Task: estimate the DFT-PBEsol result for Ge.
Answer: cell volume V 182.4 Å³ and number of atoms in the cell 8

Task: estimate the DFT-PBE result for Pd2GeSi [Pmn21, No. 31].
Answer: unit cell volume 126.5 Å³ and number of formula units Z 2

Q: What does PET-OMAD-S (machine-learned potential) give for Cs2TlI3 [Immm]?
A: The volume of the unit cell is 600.6 Å³, the number of atoms in the cell is 12 and the volume per atom is 50.05 Å³.

Q: What does DFT-r2SCAN give for Ca3Pd9B2As [P-3m1, No. 164]?
A: The unit cell volume is 256.1 Å³ and the number of atoms in the cell is 15.